Computed values

DFT (r2SCAN) run on rhombohedral InAl6P6Sb (R3m, rhombohedral) finished: E_f = -0.57 eV atom⁻¹
r²SCAN+rVV10 run on C15H8OCl4 (P1) finished: hole eff. mass (11° from [1−10]) = 4.2 m0, hole eff. mass (21° from [110]) = 6.2 m0
DFT (r2SCAN) run on orthorhombic Ca5Si2As6 (Pbam, orthorhombic) finished: average Bader charge of Ca = 1.43 e, average Bader charge of Si = 0.91 e, average Bader charge of As = -1.49 e
DFT (r2SCAN) run on tetragonal CaBi2F8 (I4/mmm, tetragonal) finished: magnitude of e²qQ/h at the Bi site = 77.7 MHz, highest zero-field quadrupole resonance frequency of the Bi nuclei = 13.0 MHz, electric field gradient (EFG) Vzz at fluorine nuclei = -4.87 ×10²¹ V/m², quadrupole asymmetry parameter for fluorine = 0.94